At the DFT (PBEsol) level, Ba3GeO5 (P-43m) shows a volume of the unit cell (Z = 1) of 168.8 Å³.

According to DFT (r2SCAN), Cr3GaC (Cmcm) has a volume of the unit cell of 237.0 Å³ and a number of formula units Z of 4.

According to DFT (r2SCAN), Sr3PCl3 (Pm-3m) has a volume of the unit cell of 218.7 Å³ and a number of formula units Z of 1.

According to DFT (PBEsol), RuB (P-6m2) has a volume of the unit cell of 19.84 Å³ and a number of formula units Z of 1.

At the DFT (r2SCAN) level, Ag2Ga2SeS3 (C2) shows a volume of the unit cell of 357.0 Å³, a number of formula units Z of 2 and a volume per atom of 22.31 Å³.

At the EAM (force field) level, NiCu2Al (I4/mmm) (remark: doubtful: it relaxed to a cell whose proportions differ from the given one's by over 8%) shows a volume of the unit cell (Z = 2) of 103.3 Å³.

At the DFT (PBE) level, Fe2Be3Zn (R-3m) shows a volume of the unit cell (hexagonal axes) of 176.6 Å³ and a number of formula units Z of 3.

At the DFT (PBEsol) level, TaMoN (P4/nmm) shows a volume of the unit cell (6 atoms) of 72.82 Å³.